At the MACE-MPA-0 (machine-learned potential) level, ordered Ge0.5Si0.5O2 [P21/c] shows a unit cell volume of 106.4 Å³ and a number of atoms in the cell of 12.